r2SCAN+SOC predicts that BaSiZn3 (No. 160) has a cell volume (hexagonal axes, Z = 3) of 345.4 Å³ and a volume per atom of 23.02 Å³. r2SCAN+rVV10 gives AuGa2NiTe4 (No. 82) a unit cell volume (Z = 2) of 445.0 Å³. r2SCAN+rVV10 gives TaTe3 (P21/m) a cell volume of 226.2 Å³ and a number of formula units Z of 2. r2SCAN gives Ba2SSeSrTe (No. 6) a unit cell volume (12 atoms) of 430.9 Å³. Stillinger-Weber (force field) gives Cd5HgS6 (Cm) a unit cell volume (24 atoms) of 597.2 Å³ and a volume per atom of 24.88 Å³. PET-OMATPES (a learned potential that was trained on r2SCAN), at its own relaxed structure and not DFT's gives tetragonal uranium disilicide a cell volume V (Z = 4) of 220.1 Å³. r2SCAN gives Co5RhTa2 (No. 123) a volume of the conventional unit cell (Z = 1) of 99.04 Å³ and a volume per atom of 12.38 Å³. r2SCAN gives Nb9O16Rb4 (No. 42) a unit cell volume of 1651 Å³, a number of formula units Z of 4 and a volume per atom of 14.23 Å³. r2SCAN predicts that As2Au2CdCs2 (No. 12) has a volume of the conventional unit cell (14 atoms) of 556.8 Å³. PBEsol predicts that KNiF2Cl2 (P4/mmm) has a cell volume V (Z = 1) of 108.7 Å³ and a volume per atom of 18.12 Å³. r2SCAN predicts that HfN2W (No. 123) has a unit-cell volume of 43.26 Å³, a number of atoms in the cell of 4 and a volume per atom of 10.82 Å³. PBEsol predicts that Cs4SSnTe3 (No. 160) has a unit cell volume (hexagonal axes, 27 atoms) of 1230 Å³ and a volume per atom of 45.57 Å³. PBEsol gives Hf2N2O (No. 139) a unit cell volume (Z = 2) of 171.2 Å³ and a volume per atom of 17.12 Å³. LDA gives OSc3Sn (No. 221) a volume of the conventional unit cell (5 atoms) of 81.72 Å³ and a volume per atom of 16.34 Å³. r2SCAN predicts that Bi3F5O4Th (No. 11) has a volume of the unit cell (Z = 2) of 406.9 Å³. SCAN gives CsCl-type CuSc a unit cell volume of 33.65 Å³, a number of atoms in the cell of 2 and a volume per atom of 16.82 Å³.